Simulation summary

Ti3AlC in Pm-3m by r2SCAN → average Bader volume per Ti atom 11.2 Å^3, average Bader volume per Al atom 24.7 Å^3, average Bader volume per C atom 14.0 Å^3
hexagonal YGaO3 in P63cm by HSE06 → BTE-calculated a-axis lattice thermal conductivity κL at T = 300 K at the HSE06 level 8.79 W m⁻¹ K⁻¹, HSE06 phonon thermal conductivity in the b direction at 300 K from Boltzmann transport theory 8.79 W m⁻¹ K⁻¹, HSE06 lattice thermal conductivity κ_lat in the c direction at 300 K from the phonon Boltzmann equation 13.49 W m⁻¹ K⁻¹, thermal-conductivity-weighted median phonon mean free path at 300 K from HSE06 BTE calculations 91.4 nm, κL,avg (300 K, isotopically pure, BTE, HSE06) 10.46 W m⁻¹ K⁻¹, four-phonon scattering rate normalized to the total rate for heat-carrying phonons at 300 K (BTE at the HSE06 level) 3.7 %
hexagonal PbI2 (0001) [4H polytype]/tetragonal CuGaSe2 (110) by r²SCAN+rVV10 with HSE06 band edges → hole barrier from the film into the substrate -0.983 eV, electron barrier from the substrate into the film -0.148 eV
PF5 in P63/mmc by HSE06 → calculated Eg 10.11 eV
In2PAs in P3m1, +2.4% biaxial strain in the (0001) plane by OFR2 → atomic volume 27.6 Å^3/atom
LiCu3SSe in P3m1 by PBEsol → formation enthalpy -0.27 eV/atom
Zn3BeSe4 in P-43m, F on Se's site by r²SCAN with HSE06 band edges → E(+1/-1) - E_VBM 1.88 eV, E_CBM - E(+1/-1) 1.11 eV
Sc2Mg3Al3 in P-6m2 by r2SCAN → real permittivity ε′ at 633 nm -6.7, imaginary permittivity ε″ at 633 nm 25